formula & space group & system & functional & remark & result \\
\hline
YGaSi & P6$_{3}$/mmc & - & r2SCAN & - & 4d-projected local density of states at the Fermi level per eV per yttrium atom 0.26; 4s-projected local density of states at the Fermi level per eV per gallium atom 0.048; 4p-projected local density of states at the Fermi level per eV per gallium atom 0.10; 3p-projected local density of states at the Fermi level per eV per silicon atom 0.074 \\
Pd$_{3}$Ag$_{2}$Sb & Cmmm & - & PBEsol & doubtful: it relaxed to a cell whose proportions differ from the given one's by over 8% & density of states within about 0.2 eV of the Fermi energy 0.414 states/eV per atom; isotropic shear modulus μ (Hill approximation) 38.75 GPa; VRH-averaged elastic modulus E 106.9 GPa; Poisson's ratio (Voigt–Reuss–Hill average) 0.380; longitudinal wave speed c$_{L}$ in a polycrystal 4.225 km/s; v$_{t}$ (polycrystal) 1.861 km/s \\
SrB$_{2}$PtO$_{6}$ & R-3 & -3.6% (0001) biaxial strain & mBJ & - & calculated band-gap energy 3.47 eV \\
Cu$_{4}$Zn$_{3}$ & R-3 & - & r2SCAN & - & real permittivity ε′ at 633 nm -17; ε″(633 nm) 1.8 \\